First-principles data

gamma-V2Cu2O7 by r²SCAN -> average QTAIM charge of Cu 1.30 e, average QTAIM charge of V 2.28 e, average QTAIM charge of O -1.02 e
Ga3Pd2Ca (P6/mmm, #191), Al at the Ga position (AlGa), 1 in 18 by r²SCAN -> a 5.388 Å, unit cell dimension c 4.220 Å, mean dopant-site bond length (CN = 8) 2.637 Å, atomic volume change ΔΩ/Ω_0 0.020 %
cubic BP(110)/orthorhombic Ba3P4(100) heterostructure by r2SCAN+rVV10 with HSE06 band edges -> valence-band edge of the film above that of the substrate -0.493 eV, conduction-band edge of the film above that of the substrate 0.387 eV
MoWTe2Se2 (P-6m2, #187), Re at the W position (ReW) by r2SCAN+rVV10 with HSE06 band edges -> no-phonon line energy for hole trapping by the defect in charge state 0 0.68 eV, d_FC (hole capture, initial charge state 0) 0.19 eV, average phonon energy for hole capture in charge state 0 16 meV, lower-bound Huang-Rhys factor for capture of a hole by the defect with charge 0 11.6, classical energy barrier for hole capture by multiphonon emission at charge 0 0.32 eV, peak emission energy E_em for hole capture at charge 0 (if radiative) 0.49 eV
Pr2O2Te (I4/mmm), O on Te's site, in the growth that favours it most by r2SCAN with HSE06 band edges -> energy of formation for net charge 0 with the electron chemical potential at the VBM 1.97 eV
BiInTa2O8 (P-1) by r²SCAN -> mean Bader basin volume V_Bader of Bi 17.1 Å3, mean Bader basin volume V_Bader of In 11.8 Å3, mean Bader basin volume V_Bader of Ta 9.2 Å3, mean Bader basin volume V_Bader of O 13.2 Å3
NaAgPb2Cl6 (R3) by r2SCAN shifted to the HSE06 gap + SOC -> refractive index at 589 nm (E ⊥ c) 2.04, refractive index n_c at 589 nm 1.99
CoF3 (I4/mcm) by r2SCAN+U -> hole effective mass m_h* in the (001) plane 11 m_0
MnTl6Cl8 (Fm-3m, #225) by r2SCAN+U+rVV10 -> mean Bader basin volume V_Bader of Tl 32.2 Å3, mean Bader basin volume V_Bader of Mn 11.7 Å3, mean Bader basin volume V_Bader of Cl 31.1 Å3
cubic LaTe(100)/trigonal HfS2(0001) by r2SCAN+rVV10 -> minimum atom–atom distance between film and substrate 2.82 Å, interface dipole potential -2.38 eV
Cu(NO3)2·6H2O (P-1, #2) by HSE06 -> largest magnitude of the magnetisation integrated over one Cu-centred atomic sphere 0.81 μ_B
Al9Nb2Ti (Fmmm, #69), at 10 GPa by HSE06 -> minimum optical phonon frequency ω_min at the Γ point (imaginary modes negative) 141.5 1/cm
Y2BaO4 (Pnma, #62), Y 3d5/2 XPS peak by HSE06 -> BE relative to the VBM 152.96 eV
K2TlSeS (P21/m) by r2SCAN+rVV10 -> centroid of the occupied Se 4p PDOS (E_F = 0) -2.47 eV, occupation n_3p per S atom 5.1, centroid of the occupied S 3p PDOS (E_F = 0) -2.03 eV
Li2FeCl4 (Cmmm) by r2SCAN+U -> convex hull distance ΔE_hull 5 meV/atom, theoretical density 2.58 g/cm3
WSr2NaO6 (P21/c, #14) by r²SCAN -> local magnetic moment on W -0.04 μ_B
MnMgTe2 (P-4m2, #115) by r²SCAN -> critical temperature for antiferromagnetic order 122 K, mean-field critical temperature 198 K, paramagnetic Curie–Weiss temperature -202 K, spin-wave bandwidth 21 meV, maximum magnon velocity v_max 10 km/s, slowest magnon speed 4.7 km/s
RhAgS2 (R-3m, #166) by PET-OMat-S (machine-learned potential) -> minimum optical phonon frequency ω_min at the Γ point (imaginary modes negative) 66.64 1/cm
MgAg2SiSe3S (Cm, #8) by r²SCAN (remark: without LO-TO splitting) -> maximum zone-center phonon frequency (no LO-TO splitting) 469 1/cm
Ga2AsP(110) contacted by Ir by r2SCAN with HSE06 band edges (remark: this method failed a lab check: a barrier's change between two contacts on one III–V crystal; this method failed a lab check: a barrier's change between two nitrides or other such compounds on Si or Ge) -> Φ_Bn 1.19 eV, Φ_Bp 0.61 eV
MnTbSi (001) (P4/nmm, #129), terminated by Tb over Si by r²SCAN -> workfunction 2.66 eV
monoclinic InSe (C2/m, #12) by rVV10 -> calculated E_g (direct) 0.950 eV; vs expt.: InSe (rhombohedral, R3m): smallest direct gap 1.35 eV
Sr2Rh4InAs3 (P-4m2) by r²SCAN -> reflectance (λ = 450 nm) 45 %, reflectance (λ = 550 nm) 52 %, reflectance (λ = 633 nm) 57 %, reflectance (λ = 650 nm) 57 %
FeHfS2 (P-31m, #162) by PBEsol (remark: not the ground state) -> magnetic moment per atom 0.56 μ_B/atom
Ni6PdMn (P-6m2, #187) by PBEsol+DMFT -> largest long-lived d-shell local moment in the paramagnetic state 3.715 μ_B, largest instantaneous d-shell magnetic moment 3.841 μ_B
UCuBa2O6 (I4/m, #87) by r²SCAN -> heat of formation -2.83 eV/atom
amorphous aluminum silicon oxynitride (Si/(Al+Si) = 0.49, N/(N+O) = 0.22) by r2SCAN+rVV10 (remark: a learned potential made the glass) -> harmonic vibrational heat capacity per unit mass at 500 K 0.989 J/(g K), harmonic vibrational heat capacity per unit mass at 600 K 1.05 J/(g K)
Al5Ga3 (Fmmm, #69) by r²SCAN -> Ga 4s PDOS at E_F (states/eV/Ga atom) 0.13, Ga 4p PDOS at E_F (states/eV/Ga atom) 0.24, Al 3p PDOS at E_F (states/eV/Al atom) 0.24
Ruddlesden-Popper Ba2ZrO4 (I4/mmm) by r²SCAN -> theoretical density 6.02 g/cm3, ΔE vs. competing phases -9 meV/atom, E_coh 6.38 eV/atom
AlHf2ScC (P4/mmm, #123) by r²SCAN -> real part ε_1 of the complex permittivity for 633 nm light 19, imaginary part of the dielectric function at 633 nm 16
Nd2IrAg (P21/m) by PBEsol -> theoretical density 10.22 g/cm3, ΔE vs. competing phases -2 meV/atom, total DOS at the Fermi energy 0.67 per eV per atom
Ga2Co5Sm2 (01-12) (R-3m, #166) by r²SCAN -> surface energy γ 1.53 J/m2